Calculated properties

C6H4Cl2 [P21/c] by r²SCAN+rVV10 shifted to the HSE06 gap → direct optical absorption onset E_onset at 1 μm⁻¹ 5.04 eV, calculated absorption onset energy minus bandgap 0.13 eV, direct optical absorption onset E_onset at 10 μm⁻¹ 5.07 eV, linear absorption coefficient (direct transitions, 589 nm) 0.00 per μm, theoretical maximum power conversion efficiency of a 0.5 μm thick solar cell from direct absorption 0.0 %